DFT results

According to r2SCAN+U+rVV10, V2O3F2 (C2/m) (remark: the magnetic order is undecided) has a magnetic moment of 2.00 μB/formula unit.
According to DFT (r2SCAN), ScOs2Sb (Fm-3m) has a total spin moment per formula unit of 0.00 μB.
According to DFT (r2SCAN), Hf2N2S (Immm) has a net magnetic moment of 0.00 μB per formula unit.
At the DFT (r2SCAN) level, the Pu-Ga compound PuGa (I4/mmm) (remark: doubtful: it relaxed to a cell whose proportions differ from the given one's by over 8%; another spin order may be lower) shows a net magnetic moment of 5.43 μB per formula unit.